Calculated properties

DFT (r2SCAN) gives Ba3Sr2Pd2 (C2/m) a formation enthalpy of -0.4 eV per atom.
r2SCAN + SOC gives Rh8Zn5B4 (Cmmm) (remark: The undoped crystal's own electrons and holes change the coefficient by 10 μV/K or more up to 10²¹ per cm³ at 300 K, up to 10²¹ at 600 K and up to 10²¹ at 900 K, and the second set's often at heavier doping and lower temperature too. Those values hang on the overlap, and on giving electrons and holes the same relaxation time. r2SCAN can close a real gap) an intrinsic conductivity per unit relaxation time (σ/τ) at T = 300 K of 300 ×10¹⁸ per Ω m s, an intrinsic conductivity per unit relaxation time (σ/τ) at T = 600 K of 300 ×10¹⁸ per Ω m s and an intrinsic conductivity per unit relaxation time (σ/τ) at T = 900 K of 300 ×10¹⁸ per Ω m s.
BEEF-vdW gives Zr3Rh6Fe2Co (C2/m) (remark: not the ground state) a theoretical E_gap of 0.0 eV.
PET-MAD-S 1.6 (machine-learned potential) gives Sr2AuAs (Fm-3m) an average lattice thermal conductivity at 300 K of 1.105 W/m-K and a κ_l,avg (300 K, no isotope scattering) of 1.105 W/m-K.
DFT (r2SCAN) predicts that YZnGe (P-6m2) has a worst-axis resistivity scaling figure of merit ρ_0 × λ of 18.1 ×10⁻¹⁶ Ω m².
DFT (PBEsol) gives BaIrRhO6 (P312) (at 2 GPa) (remark: doubtful: the average over energy may be far from the value at the Fermi level itself, and can even change the other way) an electronic density of states near the Fermi level (within about 0.2 eV) of 0.662 states/eV per atom.
DFT (PBEsol) predicts that Ca2In3MnS8 (R-3m) has a mean atomic volume of 23 Å3/atom.
DFT (r2SCAN) gives Cs2ZnSe2 (Ibam) a r²SCAN bandgap excluding SOC of 2.85 eV.
r2SCAN+rVV10 gives C10H8CdCl4N2 (P2_1/c) an average Bader volume of N of 13.5 Å3, an average Bader volume of H of 5.8 Å3, an average Bader volume of Cd of 15.5 Å3, an average Bader volume of C of 10.1 Å3 and an average Bader volume of Cl of 30.0 Å3.
r2SCAN+rVV10 with HSE06 band edges predicts that V_In in ScInS3 (Cmc2_1) has a number of unpaired electrons in the +3 charge state of 0.00, a number of unpaired electrons in the +2 charge state of 1, a number of unpaired electrons in the +1 charge state of 0.00, a number of unpaired electrons in the -1 charge state of 0.00 and a number of unpaired electrons in the -3 charge state of 0.00.
DFT (r2SCAN) predicts that Y2PtSi2 (P4/mbm) has a worst-axis resistivity scaling figure of merit ρ_0 × λ of 52.5 ×10⁻¹⁶ Ω m².
DFT (r2SCAN) gives BaNi2Sb2 (I4/mmm) an unscreened Drude plasma energy of 4.07 eV, a lowest bare plasma energy over all polarisations of 3.87 eV, a first (lowest) plasmon energy of 12.18 eV, a plasmonic figure of merit −ε′/ε″ at 633 nm of 0.15, a fraction of incident sunlight absorbed by an opaque specimen of 48 % and a VLT (10 nm film) of 47 %.
DFT (r2SCAN) predicts that LaPt4Sn12 (Im-3) has a N(E_F) of 0.51 per eV per atom.
DFT (r2SCAN) predicts that PbTiS2 (R-3m) has a saturation magnetisation μ_0M_s of 0.063 T and a Fermi-level spin polarization of 24 %.
hybrid DFT (HSE06) predicts that Cr(SO4)F (P-1) has a clamped-ion dielectric permittivity ε(∞) of 2.94, an index of refraction (n) of 1.72, a double refraction of 0.077, a sub-bandgap reflectance of 0.069 and an electronic polarizability of 7.69 Å³ per formula unit.
DFT (r2SCAN) gives RbNd2CuS4 (Cmcm) (at 600 K) a median phonon MFP for thermal transport of 16 nm, a thermal-conductivity-weighted median phonon group velocity of 2.2 km/s and a median relaxation time of heat-carrying phonons of 6.3 ps.
DFT (r2SCAN) predicts that CaCu4Al8 (I4/mmm) has a C_abs/V of a small sphere in water (400–700 nm) of 7.8 μm²/μm³ and a C_abs/V of a small sphere in water (700–1350 nm) of 3.3 μm²/μm³.
DFT (PBEsol) predicts that Eu2SeTe (Pmmn) has a B_0 of 44 GPa.
DFT (r2SCAN) gives Ta3Sn (P4/mmm) an average partial charge on tantalum by Bader partitioning of 0.26 e and an average partial charge on tin by Bader partitioning of -0.78 e.
As measured, Mn3GaC (Pm-3m) has an ordered moment of 1.8 μB (cubic perovskite type, for Mn, 4.2 K, antiferromagnetic state, neutron diffraction) and a saturation moment per atom of 0.852 μB (cubic perovskite, ferromagnetic cubic phase). DFT (r2SCAN) gives Mn3GaC (Pm-3m) a maximum atomic magnetic moment μ_max of 3.09 μ_B, a saturation magnetisation μ_0M_s of 0.00 T, a magnitude of the spin polarisation P at the Fermi energy of 0.00 % and a FM stabilisation energy against the most favourable competing order of -16 meV per magnetic atom.
hybrid DFT (HSE06) predicts that KRbNaInF6 (F-43m) (remark: without LO-TO splitting) has a highest optical phonon frequency at Γ of 517 1/cm.
DFT (r2SCAN) predicts that Cs4CaPb3F12 (Im-3m) has a F 2p PDOS per atom integrated over occupied states of 5.7 and an occupied F 2p band center relative to the valence band maximum of -3.51 eV.
DFT (r2SCAN) predicts that FePd6Pt2 (P42/mnm) has a saturation magnetisation μ_0M_s of 0.56 T and a Fermi-level spin polarization of -39 %.
r2SCAN+U shifted to the HSE06 gap gives CdMnO2Cl (P2_1/m) a refractive index extrapolated to infinite wavelength of 1.93, a clamped-ion dielectric permittivity ε(∞) of 3.72, an index of refraction at 589 nm of 1.99, an optical birefringence (λ → ∞) of 0.175, a 589 nm birefringence of 0.210 and a constringence of 18.